Computed values

| formula | space group | method | result |
|---|---|---|---|
| Cr2Ti3Nb(PO4)6 | P1, #1 | r2SCAN+U | bulk modulus divided by modulus of rigidity 2.58; longitudinal wave speed cL 7.70 km s⁻¹; transverse sound velocity 3.89 km s⁻¹; Debye-averaged speed of sound 4.36 km s⁻¹; Debye characteristic temperature 557 K; minimum lattice thermal conductivity κ_min 1.6 W m-1 K-1 |
| barium bromide iodide (BaIBr) | F-43m, #216 | rVV10 | frequency of the highest optical mode at Γ in the computed cell 103.7 cm^-1; BaI2–BaBr2 mixing energy (Fm-3m endmembers as reference) 27.37 meV/atom |